First-principles data

| Crystal | Symmetry | Case | Theory | Remark | Result |
|---|---|---|---|---|---|
| BLaPd₆ | R3̄m | - | r²SCAN | - | imaginary part of the interband dielectric function at 0.5 eV 34; imaginary part of the interband dielectric function at 0.75 eV 22; imaginary part of the interband dielectric function at 1 eV 22; imaginary part of the interband dielectric function at 1.25 eV 32; imaginary part of the interband dielectric function at 1.5 eV 28; imaginary part of the interband dielectric function at 2 eV 16 |
| MnO₆RhTe | P3̄1c | - | r2SCAN+U | - | μ_0M_s 0.46 T; spin polarization P at the Fermi energy 100 % |
| Mg₆SiSn₂ | Immm | 300 K | r²SCAN | - | ω at 50% κ_ph accumulation 53 1/cm; ω at 90% κ_ph accumulation 178 1/cm |
| FeIn₂O₈Pu | Cmmm | 300 K | r2SCAN+U | - | cubic anharmonic force as a percentage of the harmonic force at classical thermal displacements 14; four-phonon scattering as a percentage of all scattering of heat-carrying phonons 13; percent of lattice heat conduction due to interband phonon tunneling 8 |
| Ge₄Ni₃PtRh₄ | P4̄3m | at 3 GPa | AM05 | - | density of states within about 0.4 eV of the Fermi energy 0.466 states/eV per atom |
| CoGa₀.₇₃₃Zr₀.₂₆₇ | Pm3̄m | randomly mixed alloy | r²SCAN | - | atomic volume 13 Å³ per atom |
| TbAs (100)/BaCeO₃ (010) interface | - | - | r2SCAN+rVV10 | this method failed a lab check: work of separation | work of separation 0.97 J m⁻² |
| CsCuO | Cmcm | temperature: 300 | r2SCAN+U | - | maximum directional κ_L at 300 K from the r2SCAN+U phonon Boltzmann transport equation 2.27 W/(m·K); r2SCAN+U BTE mean phonon thermal conductivity at 300 K neglecting phonon-isotope scattering 1.41 W/(m·K); 4-phonon to total scattering rate ratio τ_4ph⁻¹/τ_tot⁻¹ for heat-carrying modes (phonon BTE, r2SCAN+U, 300 K) 18.0 %; thermal-conductivity-weighted median phonon mean free path Λ_50 at 300 K (Boltzmann transport, r2SCAN with Hubbard U) 6.4 nm; a-axis lattice thermal conductivity κ_lat at 300 K (r2SCAN+U, phonon BTE) 1.14 W/(m·K); r2SCAN+U phonon thermal conductivity in the b direction at 300 K from the Boltzmann transport equation 0.80 W/(m·K) |
| B₂GeMnO₆ | R3̄ | 600 K | r2SCAN+U | - | cubic anharmonic force as a percentage of the harmonic force at classical thermal displacements 17; four-phonon scattering as a percentage of all scattering of heat-carrying phonons 10; percent of lattice heat conduction due to interband phonon tunneling 8 |
| Ba₄Br₂SnTe | P2/m | - | r2SCAN+rVV10 | - | imaginary part of the interband dielectric function at 0.5 eV 4.2; imaginary part of the interband dielectric function at 0.75 eV 4.7; imaginary part of the interband dielectric function at 1 eV 5.9; imaginary part of the interband dielectric function at 1.25 eV 5.0; imaginary part of the interband dielectric function at 1.5 eV 5.3; imaginary part of the interband dielectric function at 2 eV 4.3 |
| Se₂Si | P2₁/c | p-type carriers | r2SCAN+SOC | - | thermopower at 900 K for a doping level of 1e+18 cm⁻³ 805 μV/K; thermopower at 900 K for a doping level of 1e+19 cm⁻³ 607 μV/K; thermopower at 900 K for a doping level of 1e+20 cm⁻³ 408 μV/K; thermopower at 900 K for a doping level of 1e+21 cm⁻³ 210 μV/K |
| AgAu7Zn2 | I4/mmm | - | r²SCAN | - | DOS at E_F 0.26 per eV per atom |
| AsSe₃Sn₄ | R3̄m | - | GGA-PBEsol | - | magnetization M 0.0 Bohr magnetons per atom |
| Bi₄S₅Te | C2/m | - | r2SCAN+rVV10 | - | m_e* (DOS) 0.68 m_0; effective density of states in the conduction band at 300 K 1.4e+19 per cm³; E_CB2 − E_CB1 0.04 eV; hole effective mass m_h* 0.45 m_0; DOS effective mass m*_DOS (holes) 1.9 m_0; valence band effective density of states N_v at 300 K 6.7e+19 per cm³ |
| AuCuTa₂ | P4mm | - | r²SCAN | - | Ta 5d PDOS at E_F (states/eV/Ta atom) 0.93; Cu 3d PDOS at E_F (states/eV/Cu atom) 0.13; Au 5d PDOS at E_F (states/eV/Au atom) 0.12 |
| GeNi₇P₂Sb₂ | I4/mmm | - | r²SCAN | - | CIE 1976 lightness 84; CIE a* -1; b* coordinate in CIELAB colour space 6; CIELAB chroma C* 6 |
| C₁₀H₉Cl₂HgN₃ | P1̄ | - | r2SCAN+SOC | - | spin-orbit-induced spin splitting in the valence band 0.00 meV; valence-band linear Rashba/Dresselhaus spin-splitting coefficient 0.00 eV Å; conduction-electron spin splitting 0.00 meV; CB spin-splitting coefficient α 0.00 eV Å |
| AuCo₂MnN | P4/mmm | - | r²SCAN | - | magnitude of C_Q(Co) 41.8 MHz; highest pure quadrupole resonance frequency of cobalt 8.86 MHz; zz component of the N electric-field-gradient tensor in its principal axis system -1.09 ×10²¹ V/m²; N-site field-gradient asymmetry parameter 0.00; magnitude of C_Q(N) 0.538 MHz; highest pure quadrupole resonance frequency of nitrogen 0.404 MHz |
| Zr0.75Ru0.25O2 | P21/c | random alloy | r²SCAN | - | site-averaged size of the atomic-sphere spin moment on ruthenium 1.09 μ_B |
| AgNO₃ | R3c | copper in an interstitial position, μ_i fixed by the host's decomposition phases | r2SCAN with HSE06 band edges | further charges may be stable | defect formation enthalpy with the Fermi energy at midgap 2.84 eV |
| C₂₈H₄₆Li₂N₄ | P1̄ | - | r2SCAN+rVV10 | - | avg. Bader charge (Li) 0.88 e; avg. Bader charge (C) 0.07 e; avg. Bader charge (N) -1.13 e; avg. Bader charge (H) 0.02 e |
| MnPdP | P4/nmm | - | r²SCAN | - | formation enthalpy -0.5 eV/atom |
| BaN₃W | P2₁/c | - | r²SCAN | - | E_hull 37 meV atom⁻¹; cohesive energy E_c 5.67 eV/atom; density 7.19 g cm⁻³; ΔH_f (incl. SOC) -0.781 eV/atom |
| alpha-Cl₂Hg₃S₂ | - | - | r2SCAN and r2SCAN+rVV10 | signs depend on the cell's orientation | ionic contribution to the Pockels coefficient r41 2.46 pm/V |
| In₃Y₅ | P6₃/mcm | - | r²SCAN | - | reflectivity at 450 nm 40 %; reflectivity at 550 nm 50 %; reflectivity at 633 nm 58 %; reflectivity at 650 nm 57 % |
| (100) Mg₂Se₅Zn₃ surface | I4̄m2 | d_slab = 6.1 Å | GGA-PBEsol | - | CBM depth below vacuum 3.8 eV |
| AuCoNa₂O₄ | Amm2 | - | r2SCAN+U | - | E_hull 86 meV atom⁻¹; density 5.47 g cm⁻³; ΔH_f (incl. SOC) -1.183 eV/atom |
| Ge₁₂Si₃Sn | P3m1 | - | GGA-PBEsol | - | wavenumber of the lowest-lying optical phonon at the Brillouin zone centre (negative if imaginary) 31.41 1/cm |
| Au₄CaSb | F4̄3m | - | PET-OMat-S (machine-learned potential) | - | polycrystalline longitudinal elastic wave velocity v_l 3.121 km s⁻¹; S-wave velocity of the polycrystalline material 1.326 km s⁻¹; θ_D from the mean sound velocity 160.8 K |
| AgF₁₂V₂ | P1̄ | - | r2SCAN+rVV10 | - | intralayer electron effective mass 30 m_0; m_e* (DOS) 16 m_0; effective density of states in the conduction band at 300 K 1.6e+21 per cm³; energy of the next same-spin conduction band above the lowest conduction band 0.90 eV; separation between E_c↑ and E_c↓ 0.91 eV; hole effective mass m_h* 44 m_0 |
| CaAu2O4 | I41/a | interstitial H, in equilibrium with the phases into which the crystal would decompose | r2SCAN with HSE06 band edges | - | defect formation energy ΔH_D,q (q = +1, E_F = E_V) -0.29 eV; defect formation energy ΔH_D,q (q = 0, E_F = E_V) 2.01 eV |
| FeNaO₄Pt | P2₁/c | - | r2SCAN+U | - | atomic volume 11 Å³ per atom |